Calculated properties

We ran r2SCAN+SOC on Be3MgS3Se [P3m1] and found that its unit cell volume (8 atoms) is 136.7 Å³ and its volume per atom is 17.09 Å³.
We ran LDA on CaIn2SnO6 [R3] and found that its unit cell volume (hexagonal axes, Z = 3) is 382.5 Å³.
When Ag3Pd2Mo2Cl13 [P-1] is calculated with r2SCAN+U+rVV10, the cell volume is 464.6 Å³, the number of atoms in the cell is 20 and the volume per atom is 23.23 Å³.
When Hf4Al4C7 [P-3m1] is calculated with r²SCAN, the unit cell volume (15 atoms) is 179.7 Å³ and the volume per atom is 11.98 Å³.
When BiVTe4 [P2/m] is calculated with PBEsol, the cell volume V is 171.8 Å³ and the number of atoms in the cell is 6.
When La2OSeF2 [R-3m] is calculated with SevenNet-0 (machine-learned potential), the volume of the conventional unit cell (hexagonal axes, Z = 6) is 675.7 Å³.
We ran r2SCAN+rVV10 on Hf2Hg2B3 [P-3m1] and found that its cell volume V is 194.7 Å³ and its number of formula units Z is 2.
When AlPCl8 [P-4] is calculated with PBE, the volume of the unit cell is 400.6 Å³ and the number of atoms in the cell is 10.
When Pt3NiGe2Si2 [Pm] is calculated with SevenNet-0 (machine-learned potential), the unit cell volume is 123.0 Å³ and the number of formula units Z is 1.
When MnGa2Al6 [P-62m] is calculated with r²SCAN, the unit cell volume is 140.6 Å³ and the number of formula units Z is 1.
We ran r²SCAN on CdSnGeAsP [P1] and found that its unit cell volume is 120.7 Å³ and its number of formula units Z is 1.
When WMoSe2Te2 [Pmn2_1] is calculated with PBE+D3(BJ), the cell volume is 276.9 Å³ and the number of formula units Z is 2.
When InGaAl2AsP2Sb [Pm] is calculated with PET-MAD-S 1.6 (machine-learned potential), the unit cell volume is 390.8 Å³ and the number of formula units Z is 2.
We ran r²SCAN on BaSrRu2O6 [P6_3/mmc] and found that its unit-cell volume is 261.8 Å³ and its number of atoms in the cell is 20.
We ran PET-OMat-S (machine-learned potential) on Ti4GaGeN2 [P-6m2] and found that its volume of the conventional unit cell is 104.4 Å³, its number of atoms in the cell is 8 and its volume per atom is 13.05 Å³.
When cubic ZrC is calculated with r²SCAN, the unit-cell volume (Z = 4) is 104.5 Å³ and the volume per atom is 13.06 Å³.
We ran GFN1-xTB (tight binding) on InN [F-43m] and found that its conventional cell volume (8 atoms) is 139.3 Å³.
We ran HSE06+D3 on skutterudite IrAs3 and found that its volume of the conventional unit cell (32 atoms) is 589.1 Å³ and its volume per atom is 18.41 Å³.
When HfZr3N4 [P-3m1] is calculated with revTPSS, the cell volume is 95.36 Å³, the number of formula units Z is 1 and the volume per atom is 11.92 Å³.
We ran BEEF-vdW on Ti4CN3 [P2/m] and found that its cell volume is 78.44 Å³ and its number of atoms in the cell is 8.
We ran r²SCAN on RuAl3Ge2 [Pbcn] and found that its cell volume V is 391.2 Å³ and its number of atoms in the cell is 24.
We ran r2SCAN+D3(BJ) on Zn6Sb3BrCl2 [P31m] and found that its conventional cell volume (12 atoms) is 327.8 Å³.
When K2CaCr2O8·2H2O [P-1] is calculated with r²SCAN, the cell volume V (Z = 1) is 253.5 Å³.
We ran r²SCAN on NP-LaPdSn and found that its unit-cell volume is 294.8 Å³ and its number of formula units Z is 4.
We ran HSE06 on MgCdPd3Si [R3m] and found that its unit cell volume (hexagonal axes) is 291.7 Å³ and its number of formula units Z is 3.
We ran r²SCAN on V3S4 [P6_3/m] and found that its unit-cell volume (Z = 2) is 257.6 Å³.
When CaScPd2As2 [P6_3/mmc] is calculated with r²SCAN, the cell volume V (Z = 2) is 229.4 Å³.
When Ba3SrS4 [Pm-3m] is calculated with PBE, the unit cell volume is 257.5 Å³ and the number of atoms in the cell is 8.
When MgHgZn2Te4 [I-4] is calculated with rev-vdW-DF2, the volume of the conventional unit cell is 516.0 Å³ and the number of atoms in the cell is 16.
When SnSiS4 [I-4] is calculated with PBEsol, the conventional cell volume is 294.7 Å³, the number of atoms in the cell is 12 and the volume per atom is 24.56 Å³.
When yavapaiite-type BaMoP2O8 is calculated with PET-OMat-S (machine-learned potential), the unit cell volume (24 atoms) is 358.1 Å³.
When HgCdSn2Sb4 [I-4] is calculated with r²SCAN, the unit cell volume is 559.3 Å³ and the number of atoms in the cell is 16.